Computed values

(0 0 1) Magnéli phase tetravanadium heptoxide surface
functional: r2SCAN
surface energy γ: 1.12 J/m2

MgHgSeS in P3m1, (11-20) surface
functional: r2SCAN
surface energy γ: 0.31 J/m2

(0 1 0) La2GeAs surface in Cmcm, orthorhombic
functional: r2SCAN
surface energy γ: 0.69 J/m2

(4 0 -1) FeNF2 surface in C2/m, monoclinic, terminated by F over Fe
functional: r²SCAN+U+rVV10
surface energy γ: 0.23 J/m2

Ti2Pt3Zn2 in R-3m, (10-11) surface, 11.2 Å film
functional: r²SCAN+SOC
surface energy γ: 1.89 J/m2

(11-20) MgSc4AgZn2 surface in R-3m, rhombohedral, slab thickness = 11.9 Å
functional: r2SCAN
surface energy γ: 1.32 J/m2

(0 0 1) AgCuCdSiSe4 surface in I-4, tetragonal
functional: r2SCAN
surface energy γ: 0.27 J/m2

(10-10) Cr9C7N2 surface in P-6m2, hexagonal, non-spin-polarized
functional: r2SCAN
surface energy γ: 3.55 J/m2

stillwellite (CeSiBO5) in P31, trigonal, (10-10) surface
functional: r2SCAN
surface energy γ: 1.10 J/m2

(1 0 -1) Pd7PtIn2Al2 surface in Pm, monoclinic
functional: r2SCAN
surface energy γ: 1.44 J/m2

(1 0 0) ScPtSi surface in Pnma, orthorhombic, terminated by a half layer of Sc over PtSi
functional: r2SCAN
surface energy γ: 1.77 J/m2

(1 0 1) NaTlO2 surface in I41/amd, tetragonal, slab thickness = 12.8 Å
functional: SevenNet-l3i5+D3(BJ) (machine-learned potential)
surface energy γ: 0.78 J/m2